DFT results

DFT-r2SCAN run on ZnSrF4 [P2_1/c, no. 14] finished: volume of the unit cell (Z = 4) = 331.9 Å³
DFT-r2SCAN run on NbTaLu2O8 [Immm, no. 71] finished: volume of the unit cell = 308.4 Å³, number of formula units Z = 2, volume per atom = 12.85 Å³
PET-OMat-S+D3(BJ) (machine-learned potential) run on Al2MgS4 [I-42m, no. 121] finished: volume of the unit cell = 295.3 Å³, number of formula units Z = 2, volume per atom = 21.09 Å³
DFT-HSE06 run on Al7Co [Fm-3m, no. 225] (remark: doubtful: a missing or small moment may come from starting with too little spin, or none) finished: volume of the unit cell = 472.3 Å³, number of formula units Z = 4
DFT (LDA) run on BiIn4N3 [P-43m, no. 215] finished: volume of the unit cell = 152.9 Å³, number of formula units Z = 1
PET-MAD-S 1.6 (machine-learned potential) run on chalcopyrite-type SnZnSb2 finished: volume of the unit cell = 502.7 Å³, number of formula units Z = 4
r²SCAN+rVV10 run on NbBaO3Br [I4mm, no. 107] finished: volume of the unit cell = 221.9 Å³, number of atoms in the cell = 12, volume per atom = 18.49 Å³
HISS+SOC run on Pb4Se3Te [R3m] finished: volume of the unit cell (hexagonal axes) = 959.6 Å³, number of formula units Z = 3
DFT-r2SCAN run on Ga3NiIr2Ti3 [P-62m, no. 189] finished: volume of the unit cell (Z = 1) = 130.9 Å³
MACE-MPA-0 (machine-learned potential) run on YLuAu2In4 [Amm2] finished: volume of the unit cell (16 atoms) = 369.3 Å³
DFT-r2SCAN run on ZnLaSbSe [P4/nmm, no. 129] finished: volume of the unit cell (Z = 2) = 212.2 Å³
DFT-r2SCAN run on rock-salt TaC [Fm-3m] finished: volume of the unit cell (Z = 4) = 89.02 Å³
DFT-PBEsol run on ordered Sc0.8In0.2N [I4/m, no. 87] finished: volume of the unit cell = 228.2 Å³, number of atoms in the cell = 20, volume per atom = 11.41 Å³
DFT-PBEsol run on Al2PtCo [P2_1, no. 4] finished: volume of the unit cell (Z = 2) = 105.8 Å³, volume per atom = 13.22 Å³
r²SCAN+rVV10 run on Cs3BeI5 [I4/mcm] finished: volume of the unit cell (Z = 4) = 1592 Å³
DFT-r2SCAN run on La2Cu3Zn4Al [P-4m2] finished: volume of the unit cell = 186.0 Å³, number of formula units Z = 1
DFT-r2SCAN run on Zn4AuHf [P6/mmm, no. 191] finished: volume of the unit cell (Z = 1) = 94.43 Å³, volume per atom = 15.74 Å³
DFT-PBEsol run on Si6C5Ge [R3, no. 146] finished: volume of the unit cell (hexagonal axes) = 427.2 Å³, number of atoms in the cell = 36
DFT-PBEsol run on Ti2TaVSi8 [C222] finished: volume of the unit cell (24 atoms) = 325.3 Å³, volume per atom = 13.55 Å³
DFT-HSE06 run on NiSi [Pmmn, no. 59] finished: volume of the unit cell (Z = 2) = 44.99 Å³
DFT (LDA) run on PbAt2 [P6_3mc, no. 186] finished: volume of the unit cell (6 atoms) = 249.3 Å³, volume per atom = 41.55 Å³
r²SCAN+rVV10 run on Cs3SbS2F4 [Cm] finished: volume of the unit cell = 1101 Å³, number of formula units Z = 4
r²SCAN+U run on Sr4CoTaO8 [Cmmm] finished: volume of the unit cell (Z = 2) = 376.6 Å³, volume per atom = 13.45 Å³
DFT-PBE run on MoMnN [F222] finished: volume of the unit cell = 266.7 Å³, number of atoms in the cell = 24, volume per atom = 11.11 Å³
GFN1-xTB (tight binding) run on GeSn [P-6m2, no. 187] finished: volume of the unit cell = 113.4 Å³, number of formula units Z = 2
DFT-PBEsol run on TaKO3 [Pm-3m, no. 221] finished: volume of the unit cell = 63.56 Å³, number of formula units Z = 1, volume per atom = 12.71 Å³
DFT-r2SCAN run on PbCa3S4 [P4/mmm, no. 123] finished: volume of the unit cell (Z = 1) = 193.0 Å³
DFT-HSE06 run on orthorhombic LaInO3 [Pnma] finished: volume of the unit cell (Z = 4) = 279.8 Å³
MACE-MPA-0 (machine-learned potential) run on Tl2TeI6 [Fm-3m, no. 225] finished: volume of the unit cell = 1611 Å³, number of atoms in the cell = 36, volume per atom = 44.75 Å³
Stillinger-Weber (force field) run on Hg2Zn5S6Se [R3m] finished: volume of the unit cell (hexagonal axes) = 906.5 Å³, number of atoms in the cell = 42
DFT-r2SCAN run on Pt4Ag [C2/m] finished: volume of the unit cell (Z = 2) = 155.7 Å³
DFT-r2SCAN run on AuLaGe [P6_3mc, no. 186] finished: volume of the unit cell = 143.2 Å³, number of formula units Z = 2